Task: estimate the r²SCAN + spin-orbit coupling result for GaPt2Hf2Sb (space group I-42d).
Answer: valence-band spin splitting 25 meV, spin-orbit-induced spin splitting in the conduction band 8 meV and conduction-band spin-splitting constant α 0.20 eV Å

Q: What does r²SCAN+rVV10 give for PuAg2NaBr6 (space group R-3)?
A: The volume is 29.2 Å3/atom.

Task: estimate the r²SCAN+rVV10 result for In3SiF7 (space group Cm) (remark: has imaginary modes; without LO-TO splitting).
Answer: maximum zone-center phonon frequency (no LO-TO splitting) 708 cm⁻¹

Task: estimate the r²SCAN result for RhNiGe2 (space group Pmn2_1).
Answer: DOS(EF) 0.30 per eV per atom